At the HSE06 level, GaB3As3Sb [P3m1, no. 156] shows a cell volume (8 atoms) of 134.5 Å³. According to rigid-ion Morse (force field), MgZnO2 [P4/mmm] has a volume of the conventional unit cell of 37.16 Å³, a number of atoms in the cell of 4 and a volume per atom of 9.290 Å³. According to vdW-DF-cx, Nb2Br5Cl3 [Cm, no. 8] has a unit cell volume of 514.2 Å³, a number of formula units Z of 2 and a volume per atom of 25.71 Å³. At the PET-OMAD-S (machine-learned potential) level, theta-Al2O3 [C2/m] shows a conventional cell volume of 188.7 Å³ and a number of atoms in the cell of 20. According to r²SCAN, Dy3Sc2Se7 [C2/m, no. 12] has a unit cell volume of 579.4 Å³ and a number of atoms in the cell of 24. According to PBE+U, Li6Fe5CoO12 [C2/m, no. 12] has a cell volume of 446.4 Å³, a number of formula units Z of 2 and a volume per atom of 9.300 Å³. According to Stillinger-Weber (force field), CdTe [P42/mnm, no. 136] has a volume of the unit cell (Z = 4) of 298.5 Å³. According to r²SCAN, K3ScCl6 [R-3, no. 148] has a volume of the unit cell (hexagonal axes) of 912.2 Å³, a number of formula units Z of 3 and a volume per atom of 30.41 Å³. At the r²SCAN level, MgTaPt2 [P4/mmm, no. 123] shows a unit-cell volume (Z = 1) of 63.24 Å³. At the PBEsol level, Na2Zn2AsP [P-6m2, no. 187] shows a volume of the conventional unit cell (6 atoms) of 123.5 Å³ and a volume per atom of 20.59 Å³. According to r²SCAN, Hf2Mo2C3 [C2/m, no. 12] has a unit cell volume of 178.1 Å³ and a number of atoms in the cell of 14. According to r²SCAN, Ba3HfO5 [I4/mcm, no. 140] has a unit cell volume (36 atoms) of 670.1 Å³. According to PBE+D3(BJ), VPtSSe3 [P3m1] has a unit cell volume (6 atoms) of 116.4 Å³. At the rev-vdW-DF2 level, SbSe2 [C2/m, no. 12] shows a volume of the conventional unit cell (12 atoms) of 341.4 Å³. According to r2SCAN+U, LaY15Mo16O48 [Cm, no. 8] has a cell volume V (160 atoms) of 1990 Å³ and a volume per atom of 12.44 Å³. According to SevenNet-l3i5 (machine-learned potential), PdIn2F6 [Fm-3m, no. 225] has a unit cell volume of 564.0 Å³, a number of formula units Z of 4 and a volume per atom of 15.67 Å³. At the r²SCAN level, BaPd3Sn2 [P6mm] shows a cell volume (6 atoms) of 135.5 Å³. According to SevenNet-0 (machine-learned potential), Fe2CoPd [P4/mmm, no. 123] (remark: doubtful: it relaxed to a cell whose proportions differ from the given one's by over 8%) has a cell volume V (Z = 1) of 49.50 Å³. According to HSEsol, ScAu2NiB [P4/mmm, no. 123] has a unit cell volume (Z = 1) of 73.44 Å³. At the OFR2 level, Cd2WNbN4 [P-6m2, no. 187] shows a conventional cell volume of 92.86 Å³, a number of atoms in the cell of 8 and a volume per atom of 11.61 Å³. According to PBEsol, Co3Fe2Pt [P3m1, no. 156] has a conventional cell volume of 70.63 Å³ and a number of formula units Z of 1. According to rVV10, C7Cl5N [Pc] has a unit cell volume (Z = 2) of 463.0 Å³. At the LDA level, wurtzite CdS shows a unit-cell volume (4 atoms) of 97.73 Å³. According to r²SCAN, RbLiBeF4 [P63, no. 173] has a cell volume V of 200.8 Å³ and a number of formula units Z of 2. At the PBE level, Pt3NiAl2 [Pmma, no. 51] shows a volume of the unit cell of 340.8 Å³ and a number of formula units Z of 4. At the PET-OMat-S (machine-learned potential) level, Al3InPSb3 [Pm, no. 6] shows a conventional cell volume of 466.1 Å³ and a number of formula units Z of 2. At the PBE+U level, Li2Eu3Ni6 [Im-3m] shows a volume of the unit cell (44 atoms) of 733.9 Å³ and a volume per atom of 16.68 Å³. At the PET-OMat-S (machine-learned potential) level, SrCoRh4P2 [Immm, no. 71] shows a unit cell volume of 246.4 Å³, a number of atoms in the cell of 16 and a volume per atom of 15.40 Å³. According to rev-vdW-DF2, 2H-WSe2 has a cell volume V (Z = 2) of 123.4 Å³. At the PBEsol level, Nb4CrCN4 [I4mm, no. 107] shows a cell volume (Z = 2) of 206.3 Å³. According to rev-vdW-DF2, Pb2RuTaO6 [Pmm2] has a cell volume V of 130.4 Å³, a number of atoms in the cell of 10 and a volume per atom of 13.04 Å³. According to r²SCAN, TaZrSe2 [P-6m2] has a conventional cell volume (4 atoms) of 87.28 Å³.